First-principles data

Ni3RhSi4 [Pm] by r2SCAN → elastic constant (C46) -5.9 GPa
InGeTe3 [R-3] by r2SCAN+rVV10 → elastic constant (C11) 77.4 GPa, elastic constant (C12) 26.0 GPa, elastic constant (C13) 9.9 GPa, elastic constant (C33) 28.5 GPa, elastic constant (C44) 8.2 GPa, elastic constant (C14) 0.0 GPa
Mg2Mn3O7 [P-1] by r2SCAN+U → elastic constant (C24) -18.5 GPa, elastic constant (C25) 4.6 GPa, elastic constant (C26) 13.2 GPa, elastic constant (C34) 0.8 GPa, elastic constant (C35) -7.8 GPa, elastic constant (C36) 17.6 GPa
Ti2Ga3Al3 [Pmmm] by r2SCAN → elastic constant (C44) 60.2 GPa, elastic constant (C55) 62.2 GPa, elastic constant (C66) 69.4 GPa